DFT results

At the r²SCAN level, trigonal Ac$_{2}$AsBrH$_{2}$ (space group P-3m1, #164) shows a unit-cell volume (Z = 1) of 139.0 Å³.
According to HSE06, tetragonal Bi$_{2}$HgSn$_{2}$ (space group I4/mmm, #139) has a conventional cell volume (10 atoms) of 360.9 Å³.
At the r²SCAN level, TaMnFe (space group Imma) shows a cell volume (Z = 4) of 163.0 Å³ and a volume per atom of 13.58 Å³.
At the PBEsol level, hexagonal GaSn$_{3}$Zr$_{5}$ (space group P6$_{3}$/mcm, #193) shows a conventional cell volume of 372.9 Å³ and a number of formula units Z of 2.
According to MACE-MPA-0 (machine-learned potential), In2AlGaAsSb3 (space group Amm2) has a unit cell volume (16 atoms) of 503.0 Å³ and a volume per atom of 31.43 Å³.
At the HSE06 level, tetragonal O$_{3}$PbTi (remark: doubtful: it relaxed to a cell whose proportions differ from the given one's by over 8%) shows a conventional cell volume of 67.51 Å³, a number of atoms in the cell of 5 and a volume per atom of 13.50 Å³.
According to PBE, tetragonal Ga$_{2}$In$_{3}$P$_{5}$ (space group I-4m2, #119) has a cell volume V of 481.3 Å³ and a number of formula units Z of 2.
At the HSE06 level, monoclinic ordered CaSn$_{2}$Se$_{1.5}$S$_{1.5}$ (space group P2/m, #10) shows a cell volume V (12 atoms) of 311.2 Å³.
According to r²SCAN+rVV10, Cs2CeI4Br2 (space group I4/mmm) has a conventional cell volume (Z = 2) of 773.6 Å³.
According to PBE, fluorite-type H$_{2}$La has a conventional cell volume of 181.0 Å³, a number of atoms in the cell of 12 and a volume per atom of 15.09 Å³.
At the GFN1-xTB (tight binding) level, Ge3Si13 (space group Cm) shows a cell volume V of 716.7 Å³ and a number of atoms in the cell of 32.
According to r²SCAN, monoclinic AgBa$_{3}$Sr (space group Cm, #8) has a volume of the unit cell of 1022 Å³ and a number of atoms in the cell of 20.
According to GFN1-xTB (tight binding), monoclinic Ge$_{5}$Si$_{4}$Sn (space group Cm, #8) has a unit cell volume of 478.0 Å³ and a number of formula units Z of 2.
At the WC level, Cs3NbO4 (space group Imm2) shows a unit cell volume of 402.1 Å³ and a number of atoms in the cell of 16.
At the r²SCAN+rVV10 level, α-CaF$_{2}$ shows a unit cell volume (Z = 4) of 159.0 Å³.
At the BLYP level, tetragonal MoTi$_{5}$ (space group P4/mmm, #123) shows a unit cell volume (Z = 1) of 104.7 Å³.
At the revPBE+D3 level, orthorhombic In$_{2}$Te$_{3}$ (space group Imm2, #44) shows a conventional cell volume of 345.4 Å³, a number of formula units Z of 2 and a volume per atom of 34.54 Å³.
At the r²SCAN level, tetragonal In$_{3}$Pb$_{3}$Zn (space group P4/nmm, #129) shows a unit cell volume of 387.4 Å³, a number of atoms in the cell of 14 and a volume per atom of 27.67 Å³.
At the r²SCAN level, hexagonal CaGa$_{6}$NiPd$_{3}$ (space group P-6m2, #187) shows a unit cell volume of 179.2 Å³ and a number of formula units Z of 1.
At the MS2 level, AlB2-type TaB2 (space group P6/mmm) shows a volume of the conventional unit cell (Z = 1) of 27.15 Å³.
At the SevenNet-0 (machine-learned potential) level, chalcopyrite CdGeP2 (space group I-42d) shows a volume of the conventional unit cell (Z = 4) of 371.1 Å³.
According to optB88-vdW, monoclinic CdO$_{6}$TaV (space group Cm, #8) has a unit cell volume (Z = 2) of 228.9 Å³ and a volume per atom of 12.71 Å³.
At the r²SCAN level, Mg2Pt3O6(OH)4 (space group R-3) shows a volume of the conventional unit cell (hexagonal axes, 171 atoms) of 2396 Å³.
At the SevenNet-0 (machine-learned potential) level, monoclinic F$_{3}$La$_{2}$N$_{3}$Y$_{2}$ (space group Pm, #6) shows a unit cell volume of 173.8 Å³ and a number of atoms in the cell of 10.